First-principles data

PbUO2(SeO3)2 (space group Pmc21), Nb on U's site
functional: r2SCAN with HSE06 band edges
remark: further charges may be stable
number of unpaired electrons (q = +2): 1
number of unpaired electrons (q = 0): 1
number of unpaired electrons (q = -1): 0.00

Ba1 O3 Zr1 (space group R-3c), aluminum substituting for zirconium
functional: r2SCAN with HSE06 band edges
number of unpaired electrons (q = +2): 1
number of unpaired electrons (q = 0): 1
number of unpaired electrons (q = -1): 0.00

Cu2Al2SeS3 (space group C2), S vacancy, site 4c at 0.25 0.27 0.74
functional: r2SCAN with HSE06 band edges
remark: further charges may be stable
number of unpaired electrons (q = +2): 0.00
number of unpaired electrons (q = 0): 0.00
number of unpaired electrons (q = -1): 1

tetragonal PbTiO3 (space group P4mm), F on O's site, site 1b at 0.5 0.5 0.84
functional: r2SCAN with HSE06 band edges
remark: further charges may be stable
number of unpaired electrons (q = +1): 0.00
number of unpaired electrons (q = 0): 1